| Crystal | Space group | Functional | Result |
|---|---|---|---|
| Ca3Ni6Sn5 | Immm | r2SCAN meta-GGA | energy above hull (E_hull) 9 meV per atom; cohesion energy 4.01 eV per atom; DOS at E_F 0.60 per eV per atom; γ_band 19.9 mJ/(mol K²); calculated density 6.77 g/cm³; formation energy with SOC -0.404 eV per atom |
| Gd3YC2Te2 | P3m1 | r2SCAN meta-GGA | energy above hull (E_hull) 18 meV per atom; cohesion energy 5.51 eV per atom; DOS at E_F 0.11 per eV per atom; γ_band 2.08 mJ/(mol K²); calculated density 7.57 g/cm³; formation energy with SOC -1.018 eV per atom |
| Mg3Cu2 | P4/mbm | r2SCAN meta-GGA | energy above hull (E_hull) 54 meV per atom; cohesion energy 2.63 eV per atom; DOS at E_F 0.26 per eV per atom; γ_band 3.10 mJ/(mol K²); calculated density 3.93 g/cm³ |
| CaTiIr | P4/nmm | r2SCAN meta-GGA | energy above hull (E_hull) 24 meV per atom; cohesion energy 5.27 eV per atom; DOS at E_F 1.25 per eV per atom; γ_band 8.82 mJ/(mol K²); calculated density 7.01 g/cm³; formation energy with SOC -0.640 eV per atom |
| AgAl5 | P4/mmm | r2SCAN meta-GGA | energy above hull (E_hull) 28 meV per atom; cohesion energy 3.46 eV per atom; DOS at E_F 0.35 per eV per atom; γ_band 4.98 mJ/(mol K²); calculated density 4.16 g/cm³ |
| Sc4SbAs2Se | P2/m | r2SCAN meta-GGA | energy above hull (E_hull) 22 meV per atom; cohesion energy 4.92 eV per atom; DOS at E_F 0.27 per eV per atom; γ_band 5.12 mJ/(mol K²); calculated density 5.07 g/cm³; formation energy with SOC -1.552 eV per atom |
| Mg5ZnSn4 | P4/mmm | r2SCAN meta-GGA | energy above hull (E_hull) 167 meV per atom; cohesion energy 2.34 eV per atom; DOS at E_F 0.41 per eV per atom; γ_band 9.7 mJ/(mol K²); calculated density 4.89 g/cm³; formation energy with SOC -0.032 eV per atom |
| PdCuAl | Cmcm | r2SCAN meta-GGA | energy above hull (E_hull) 42 meV per atom; cohesion energy 4.44 eV per atom; DOS at E_F 0.22 per eV per atom; γ_band 1.56 mJ/(mol K²); calculated density 8.19 g/cm³ |